Computed values

Calculations on CoNiP4W2 (P-3m1) (+4.5% [0001]/[1-100] shear strain) with PBEsol+DMFT yield a Sommerfeld parameter γ of 7.360 mJ/(mol K²). With r2SCAN, we obtain for Rh4SnZn3 (P4/mmm) a ΔE_hull of 0.0 meV/atom, a cohesive energy E_c of 4.21 eV atom⁻¹, a DOS(E_F) of 0.30 per eV per atom, an unrenormalized Sommerfeld coefficient γ_0 of 5.68 mJ/(mol K²), a ρ of 10.71 g cm⁻³ and an energy of formation including the spin-orbit interaction of -0.522 eV atom⁻¹. Calculations on CoSi (Immm) (+3.38% [010]/[001] shear strain) with PBEsol+DMFT yield a Sommerfeld parameter γ of 3.992 mJ/(mol K²). Experimentally, unstrained CoSi (P213) has a Sommerfeld coefficient of 1.3 mJ/(mol K²). With r2SCAN+U+rVV10, we obtain for Cl3Mo (P-31c) a phonon entropy at 50 K of 14.8 J/(mol K), a phonon entropy at 100 K of 42.4 J/(mol K), a phonon entropy at 200 K of 91.2 J/(mol K), a phonon entropy at 298 K of 126.0 J/(mol K), a phonon entropy at 600 K of 192.8 J/(mol K) and a phonon entropy at 1000 K of 242.8 J/(mol K). In experiments on Cl3Mo (phase not stated), the standard entropy is 118.16 J/(mol K).